First-principles data

We ran PBEsol on LiSrP in Pnma (remark: doubtful) and found that its orientationally averaged electronic relative permittivity ε_r,∞ is 8.411 and its directionally averaged long-wavelength refractive index is 2.900.